Compound & Space group & Theory & ⟨ε$_2$^inter⟩ (800–2500 nm) \\
\hline
Pd$_4$Au$_3$Sn & I4/mmm, #139 & r2SCAN & 33 \\
V$_6$Mo$_5$Sb & Immm, #71 & r2SCAN & 62 \\
Zr$_5$Ru$_4$Ga & P4/mmm, #123 & r2SCAN & 44 \\
MgAg$_2$ZnIn & P3m1, #156 & r2SCAN & 12 \\
Sc2MgRh4Zn & R-3m & r2SCAN & 31 \\
Ca$_2$Zn$_4$GaAl$_3$ & P$\bar{4}$m2, #115 & r2SCAN & 18 \\
La$_4$Ir$_2$Se & R$\bar{3}$m, #166 & r2SCAN+rVV10 & 32 \\
YSiB & P$\bar{6}$m2, #187 & r2SCAN & 29 \\
Zr$_8$O$_2$N & P$\bar{3}$m1, #164 & r2SCAN & 30 \\
Ni$_2$VGa & P4/mmm, #123 & r2SCAN & 34 \\
MnIrPtGa & I$\bar{4}$m2, #119 & r2SCAN & 31 \\
LaCo$_2$SiP & I4mm, #107 & r2SCAN & 21 \\
Rh$_3$Pt$_4$ & Immm, #71 & r2SCAN & 61 \\
MgPd$_5$Se & P4/mmm, #123 & r2SCAN & 45 \\
LaV$_2$Ge$_2$ & I4/mmm, #139 & r2SCAN & 25 \\
Mg$_3$IrSi$_3$ & C2/m, #12 & r2SCAN & 25 \\
BaIrAuSb$_2$ & P4/nmm, #129 & r2SCAN+rVV10 & 20 \\
Nb$_3$Al$_2$ & P4/mbm, #127 & r2SCAN & 34 \\
Ni2CoS4 & Imma & r2SCAN & 27 \\
Tl$_5$TaSe$_6$ & C2/m, #12 & r2SCAN+rVV10 & 12 \\
Hf$_2$InN & R3m, #160 & r2SCAN & 23 \\
SrRuIr$_2$Ga$_4$ & R$\bar{3}$m, #166 & r2SCAN & 23 \\
CoNiSi$_4$ & R$\bar{3}$m, #166 & r2SCAN & 12 \\
Hf2Al & P63/mmc & r2SCAN & 23 \\
BaCu2AlSe4 & I222 & r2SCAN+rVV10 & 6.3 \\
La2W2Si2C & C2/m & r2SCAN & 26 \\
Pd$_4$Ag$_3$ & I4/mmm, #139 & r2SCAN & 32 \\
Ta$_2$RuPt & C2/m, #12 & r2SCAN & 45 \\
Mg$_4$Pd$_5$Ga & P4/mmm, #123 & r2SCAN & 20 \\
Sc$_4$BiSbSe$_2$ & P2/m, #10 & r2SCAN & 12 \\
Y$_2$BiAs & P6$_3$/mmc, #194 & r2SCAN+rVV10 & 9.6 \\
Hf$_5$Zr$_2$Co$_2$Pd & P4/mbm, #127 & r2SCAN & 40 \\